DFT results

| crystal | space group | functional | result |
|---|---|---|---|
| BaLaF5 | C2/c, no. 15 | r2SCAN | unit cell volume 462.6 Å³; number of atoms in the cell 28; volume per atom 16.52 Å³ |
| Ga6PN2As3 | P31m, no. 157 | PBE | unit cell volume 224.9 Å³; number of atoms in the cell 12 |
| Ba3Sn4Bi4 | Immm, no. 71 | r²SCAN+rVV10 | unit cell volume 798.4 Å³; number of formula units Z 2 |
| Sc2In2YN5 | R-3m | LDA | unit cell volume (hexagonal axes, Z = 3) 364.1 Å³ |
| NaBaPdF6 | C2, no. 5 | r2SCAN | unit cell volume (18 atoms) 305.1 Å³; volume per atom 16.95 Å³ |
| Y2HfN2 | C2/m, no. 12 | BEEF-vdW | unit cell volume 167.3 Å³; number of formula units Z 2 |
| Y4CuIr3 | Im-3m, no. 229 | PET-OMAD-S (machine-learned potential) | unit cell volume 311.9 Å³; number of formula units Z 2 |
| TiSn2 | Fddd | HSE06 | unit cell volume (Z = 16) 1065 Å³ |